DFT results

Crystal, Symmetry, Theory, Result
La2NiPtO6, "P21/c, #14", r2SCAN+U, B/G 2.74; longitudinal speed of sound 5.48 km s⁻¹; transverse acoustic velocity 2.72 km s⁻¹; Debye-averaged speed of sound 3.05 km s⁻¹; T_Debye 391 K; κ_min 1.1 W m-1 K-1
Y3PtAgAuIn3, "P-6, #174", r2SCAN, Fermi-level density of states 0.35 per eV per atom